Computed values

## Zn3MgS4 [P3m1, No. 156]
PET-MAD-S 1.6 (machine-learned potential) results
cell volume V: 162.9 Å³
number of formula units Z: 1
volume per atom: 20.36 Å³

## Sn5Au4 [I4/m, No. 87]
GGA-PBEsol results
cell volume V (Z = 2): 444.6 Å³

## W2SSe3 [P3m1]
GFN1-xTB (tight binding) results
cell volume V: 109.9 Å³
number of formula units Z: 1

## HfRhAl [Pnma]
r²SCAN results
cell volume V (12 atoms): 202.1 Å³

## BiLaSe [I4/mmm, No. 139]
r2SCAN+rVV10 results
cell volume V: 352.4 Å³
number of formula units Z: 4

## HgTe [F-43m]
GGA-PBEsol results
cell volume V: 275.9 Å³
number of formula units Z: 4

## CdLi2SiSe2Te2 [Fmm2, No. 42]
r²SCAN results
cell volume V (Z = 4): 867.4 Å³

## Zn2InBaGe [Imm2, No. 44]
HSE results
cell volume V (10 atoms): 238.4 Å³

## Bi2In2Au3 [C2/m, No. 12]
GGA-PBEsol results
cell volume V: 339.7 Å³
number of atoms in the cell: 14

## Al6CoIr3 [P3m1, No. 156]
PET-OMat-S (machine-learned potential) results
cell volume V (10 atoms): 153.5 Å³
volume per atom: 15.35 Å³

## β-AuTi3
EAM (force field) results
cell volume V (Z = 2): 147.2 Å³
volume per atom: 18.40 Å³

## Cd2ZnCaF8 [Immm, No. 71]
GGA-PBEsol results
cell volume V (Z = 2): 348.0 Å³

## WHo6O12 [R-3, No. 148]
r2SCAN+rVV10 results
cell volume V (hexagonal axes): 749.0 Å³
number of formula units Z: 3

## ZnNi6Sb [P-6m2, No. 187]
r²SCAN results
cell volume V: 94.32 Å³
number of atoms in the cell: 8

## silver gallium selenide (AgGaSe2) [C2/m, No. 12]
PET-OMAD-S (machine-learned potential) results
cell volume V (8 atoms): 157.0 Å³

## lithium disilicate (Li2Si2O5) [Ccc2, No. 37]
PET-MAD-S 1.6 (machine-learned potential) results
cell volume V (Z = 4): 405.0 Å³

## TiP4 [Cmmm, No. 65]
rMS-RPBEl results
cell volume V: 163.1 Å³
number of atoms in the cell: 10

## vanadium phosphide (VP) [P-6m2, No. 187]
LDA results
cell volume V: 25.23 Å³
number of atoms in the cell: 2

## FeTi [Cmmm, No. 65]
GGA-PBE results
cell volume V: 261.6 Å³
number of atoms in the cell: 20
volume per atom: 13.08 Å³

## Na3Li5CrO6 [P63cm]
PBE+U results
cell volume V: 363.6 Å³
number of atoms in the cell: 30

## CuRu4Ta3 [Pmmm, No. 47]
r2SCAN+SOC results
cell volume V: 120.1 Å³
number of atoms in the cell: 8
volume per atom: 15.01 Å³

## MoNb7 [I4/mmm, No. 139]
HSE results
cell volume V (16 atoms): 279.3 Å³

## Ag3Co [Pm-3m, No. 221]
HSE results
cell volume V (Z = 1): 66.62 Å³

## In2SrBaAs2 [Pm, No. 6]
GGA-PBEsol results
cell volume V (6 atoms): 181.9 Å³
volume per atom: 30.31 Å³